Calculated properties

KNa5Ba3O6 (potassium sodium barium oxide) (P21/m) was studied in r²SCAN+rVV10, where its conventional cell volume equals 519.3 Å³ and its number of atoms in the cell equals 30. ZnGeN2 (R3m) was studied in PW91, where its conventional cell volume (hexagonal axes) equals 145.0 Å³ and its number of atoms in the cell equals 12. Within vdW-DF3-opt2, SnPt4S3Se7 (P3m1) is found to have a conventional cell volume (Z = 1) of 310.9 Å³. YAl2 (P6/mmm) was studied in DFT (LDA), where its conventional cell volume (3 atoms) equals 59.65 Å³. Within r²SCAN+rVV10, wurtzite MgTe is found to have a conventional cell volume of 133.6 Å³ and a number of atoms in the cell of 4. delafossite CuInO2 (R-3m) was studied in PBE+D3, where its conventional cell volume (hexagonal axes, Z = 3) equals 171.2 Å³. YHfCoNi (Pmc21) was studied in DFT-PBE, where its conventional cell volume (8 atoms) equals 142.6 Å³. Within r²SCAN+SOC, intermetallic ScCu4Sn (F-43m) is found to have a conventional cell volume of 349.1 Å³ and a number of atoms in the cell of 24.